tetragonal CoNiTe₂ [P4̄m2] by r2SCAN+rVV10 -> energy above hull 107 meV/atom, cohesive energy 3.81 eV/atom, states at Fermi level 0.60 per eV per atom, unenhanced Sommerfeld coefficient 5.68 mJ/(mol K²), density 7.22 g/cm³, formation energy with spin-orbit coupling -0.080 eV/atom
cubic SnNi₄Zr [F4̄3m] by r2SCAN -> energy above hull 29 meV/atom, cohesive energy 4.95 eV/atom, states at Fermi level 0.83 per eV per atom, unenhanced Sommerfeld coefficient 11.70 mJ/(mol K²), density 9.11 g/cm³, formation energy with spin-orbit coupling -0.358 eV/atom
MgCaGeO₄ olivine by r2SCAN -> isochoric heat capacity (50 K) 13.3 J/(mol K), isochoric heat capacity (100 K) 47.6 J/(mol K), isochoric heat capacity (200 K) 102.2 J/(mol K), isochoric heat capacity (298 K) 130.2 J/(mol K), isochoric heat capacity (600 K) 160.3 J/(mol K), isochoric heat capacity (1000 K) 169.4 J/(mol K)
Ti4O5 [I4/m], -1% biaxial strain in the (100) plane by PBEsol+DMFT -> electronic heat capacity coefficient γ 12.735 mJ/(mol K²)
rhombohedral Al₂ZnNi₄Y [R3̄m] by r2SCAN -> energy above hull 90 meV/atom, cohesive energy 4.38 eV/atom, states at Fermi level 0.53 per eV per atom, unenhanced Sommerfeld coefficient 10.00 mJ/(mol K²), density 6.47 g/cm³
Ca4Al6O13 [I-43m] by a learned potential, harmonic, at constant volume, without any electrons' part, on a structure that the potential relaxed and DFT didn't -> harmonic heat capacity at 298 K by a learned potential 396 J/(mol K)
orthorhombic Zn₄O₃S [Pmn2₁] by r2SCAN, harmonic, at constant volume -> harmonic heat capacity at 298 K by r2SCAN 165.6 J/(mol K)
monoclinic Ti₂Zr₂C₃ [C2/m] by PBEsol+DMFT -> electronic heat capacity coefficient γ 7.329 mJ/(mol K²)
monoclinic NpCu₂Tl₂S₄ [C2/m] by r2SCAN -> vibrational entropy (50 K) 77.4 J/(mol K), vibrational entropy (100 K) 163.8 J/(mol K), vibrational entropy (200 K) 288.9 J/(mol K), vibrational entropy (298 K) 371.7 J/(mol K), vibrational entropy (600 K) 523.8 J/(mol K), vibrational entropy (1000 K) 638.1 J/(mol K)
La5Ga3 [P4/ncc] by r2SCAN -> energy above hull 0.0 meV/atom, cohesive energy 4.08 eV/atom, states at Fermi level 0.77 per eV per atom, unenhanced Sommerfeld coefficient 14.48 mJ/(mol K²), density 6.24 g/cm³
tetragonal CoLaAs [I4₁md] by PBEsol+DMFT -> electronic heat capacity coefficient γ 12.933 mJ/(mol K²)
orthorhombic SnGa₃Ag₂ [Cmcm] by r2SCAN -> energy above hull 113 meV/atom, cohesive energy 2.81 eV/atom, states at Fermi level 0.34 per eV per atom, unenhanced Sommerfeld coefficient 4.86 mJ/(mol K²), density 7.81 g/cm³, formation energy with spin-orbit coupling 0.107 eV/atom
monoclinic chromium difluoride (CrF2) [P2₁/c] by r2SCAN+U -> vibrational entropy (50 K) 6.3 J/(mol K), vibrational entropy (100 K) 21.9 J/(mol K), vibrational entropy (200 K) 52.2 J/(mol K), vibrational entropy (298 K) 75.6 J/(mol K), vibrational entropy (600 K) 123.6 J/(mol K), vibrational entropy (1000 K) 160.8 J/(mol K); vs experiment: standard entropy 85.8 J/(mol K) (monoclinic, 298 K)
TiCoGe2Si2 [R3m] by PBEsol+DMFT -> electronic heat capacity coefficient γ 5.652 mJ/(mol K²)
Sc3Zr3RuBi2 [P-62m] by r2SCAN -> energy above hull 107 meV/atom, cohesive energy 4.92 eV/atom, states at Fermi level 0.85 per eV per atom, unenhanced Sommerfeld coefficient 17.91 mJ/(mol K²), density 7.63 g/cm³, formation energy with spin-orbit coupling -0.454 eV/atom
tetragonal Al₂CoIr₂FeSc₂ [P4̄m2] by PBEsol+DMFT -> electronic heat capacity coefficient γ 31.008 mJ/(mol K²)
hexagonal Ga₃Rh₂Hf₃ [P6̄2m] by r2SCAN -> energy above hull 97 meV/atom, cohesive energy 5.52 eV/atom, states at Fermi level 0.46 per eV per atom, unenhanced Sommerfeld coefficient 8.64 mJ/(mol K²), density 11.19 g/cm³, formation energy with spin-orbit coupling -0.709 eV/atom
Ba4Zn2Ga3 [C2/m] by r2SCAN -> energy above hull 85 meV/atom, cohesive energy 2.50 eV/atom, states at Fermi level 0.68 per eV per atom, unenhanced Sommerfeld coefficient 14.49 mJ/(mol K²), density 5.24 g/cm³
tetragonal Pd₉CaSb₂ [P4/mmm] by r2SCAN -> energy above hull 39 meV/atom, cohesive energy 4.11 eV/atom, states at Fermi level 0.29 per eV per atom, unenhanced Sommerfeld coefficient 8.2 mJ/(mol K²), density 10.41 g/cm³, formation energy with spin-orbit coupling -0.434 eV/atom
hexagonal GaRhZr(101̄0) surface [P6̄2m], film 6.2 angstroms in thickness by PBEsol+DMFT -> electronic heat capacity coefficient γ 9.186 mJ/(mol K²)
monoclinic Cu₃Mn₂Sc₄C₃ [C2/c] by r2SCAN -> energy above hull 125 meV/atom, cohesive energy 5.05 eV/atom, states at Fermi level 0.39 per eV per atom, unenhanced Sommerfeld coefficient 10.9 mJ/(mol K²), density 5.10 g/cm³
YW2Fe10 [Immm] by r2SCAN -> energy above hull 84 meV/atom, cohesive energy 5.05 eV/atom, states at Fermi level 0.51 per eV per atom, unenhanced Sommerfeld coefficient 15.7 mJ/(mol K²), density 9.48 g/cm³, formation energy with spin-orbit coupling 0.082 eV/atom
trigonal Zn₂MgSb₂ [P3̄m1] by r2SCAN -> energy above hull 20 meV/atom, cohesive energy 2.14 eV/atom, states at Fermi level 0.11 per eV per atom, unenhanced Sommerfeld coefficient 1.35 mJ/(mol K²), density 5.65 g/cm³, formation energy with spin-orbit coupling -0.192 eV/atom
amorphous Sn71W16Zn13 oxide by r2SCAN+rVV10 (remark: a learned potential made the glass) -> vibrational entropy at 300 K 2.43 k_B per atom, zero-point energy 69.4 meV/atom